Calculated properties

With r²SCAN, we obtain for InAgCu2Ba [I4mm] a cell volume (Z = 2) of 231.4 Å³.

With r²SCAN, we obtain for In3Sb5O12 [I-43m] a conventional cell volume (Z = 4) of 1185 Å³.

Calculations on CdPb2SeTe2 [I4mm] with GGA-PBE yield a conventional cell volume (12 atoms) of 377.7 Å³ and a volume per atom of 31.48 Å³.

With r²SCAN, we obtain for Zn6Au2Sr [P4/mmm] a conventional cell volume (9 atoms) of 162.3 Å³.

Calculations on VZn3O5 [C2/m] with r²SCAN+U yield a unit cell volume of 751.7 Å³ and a number of atoms in the cell of 72.

With GGA-PBE, we obtain for YOH [P4/nmm] a conventional cell volume of 303.2 Å³ and a number of formula units Z of 8.

With r²SCAN, we obtain for Bi3O4Cl [P4/mmm] a cell volume V (Z = 1) of 140.3 Å³ and a volume per atom of 17.53 Å³.

With r²SCAN+SOC, we obtain for Na3Ag3Sb2 [R-3m] a unit cell volume (hexagonal axes, Z = 3) of 619.8 Å³.

Calculations on Zn2Cd3MgTe6 [Cm] with MACE-MPA-0 (machine-learned potential) yield a unit cell volume of 817.2 Å³ and a number of formula units Z of 2.

Calculations on C6H16I2N2Pd [C2/c] with rVV10 yield a cell volume V of 1161 Å³ and a number of atoms in the cell of 108.

Calculations on ordered Si0.5Ge0.5 [Pmm2] with r²SCAN yield a unit cell volume of 171.2 Å³, a number of atoms in the cell of 8 and a volume per atom of 21.41 Å³.

With GGA-PBEsol, we obtain for Fe3Co [P4/mmm] a unit cell volume (Z = 1) of 43.98 Å³ and a volume per atom of 10.99 Å³.

With r²SCAN+rVV10, we obtain for RaAg2SnSe4 [I222] a unit cell volume (16 atoms) of 460.6 Å³.

Calculations on AlRe8Ti2Zr [P3m1] with MACE-MPA-0 (machine-learned potential) yield a unit cell volume (Z = 1) of 198.7 Å³.

Calculations on Yb4Ba3O9 [R3] with r²SCAN yield a conventional cell volume (hexagonal axes, Z = 3) of 782.9 Å³.

Calculations on InLiSi2O6 [C222] with HSE yield a unit-cell volume (Z = 2) of 287.1 Å³.

With GGA-PBEsol, we obtain for MgPbZrHfO6 [I-4] a unit cell volume of 254.9 Å³ and a number of formula units Z of 2.

Calculations on Ag2CdSnSSe3 [Amm2] with PET-OMAD-S (machine-learned potential) yield a volume of the unit cell (Z = 4) of 845.7 Å³.

With r²SCAN, we obtain for rock-salt niobium(IV) carbide [Fm-3m] a unit cell volume (8 atoms) of 90.01 Å³.

Calculations on BiInAg [Immm] with r²SCAN+rVV10 yield a unit-cell volume (Z = 4) of 292.8 Å³.

With r²SCAN+rVV10, we obtain for BaPdSe2S4 [P42/m] a volume of the unit cell (16 atoms) of 405.8 Å³ and a volume per atom of 25.36 Å³.

Calculations on Ba4H4At3Br [I4mm] with GGA-PBEsol yield a unit cell volume (Z = 2) of 674.5 Å³.

Calculations on strontium bromoiodide [Pnma] with vdW-DF3-opt2 yield a volume of the conventional unit cell (Z = 4) of 448.1 Å³.

Calculations on C2Cl4N3P [Cmcm] with LDA yield a volume of the unit cell (Z = 4) of 709.6 Å³.